First-principles data

[r2SCAN+U+rVV10] K2CoBr6 [R-3m, rhombohedral]: E above hull = 108 meV/atom, electronic DOS g(E_F) = 0.48 per eV per atom, γ_band = 10.08 mJ/(mol K²), density ρ = 4.02 g cm⁻³
[r2SCAN] CrFe7 [I4/mmm, tetragonal]: E above hull = 31 meV/atom, crystal binding energy relative to isolated atoms = 4.49 eV per atom, electronic DOS g(E_F) = 0.50 per eV per atom, γ_band = 9.44 mJ/(mol K²), density ρ = 7.82 g cm⁻³
[r2SCAN] SrAg6Ge2 [P4/mmm]: E above hull = 29 meV/atom, crystal binding energy relative to isolated atoms = 3.15 eV per atom, electronic DOS g(E_F) = 0.29 per eV per atom, γ_band = 6.12 mJ/(mol K²), density ρ = 8.23 g cm⁻³
[r2SCAN+rVV10] Rb2IrCl6 [Fm-3m, cubic]: E above hull = 0.0 meV/atom, crystal binding energy relative to isolated atoms = 3.42 eV per atom, electronic DOS g(E_F) = 0.68 per eV per atom, γ_band = 14.31 mJ/(mol K²), density ρ = 4.11 g cm⁻³, formation enthalpy with spin-orbit coupling = -1.540 eV per atom; vs measured: formation enthalpy -290.9 kcal/mol, or -1.402 eV/atom (298 K)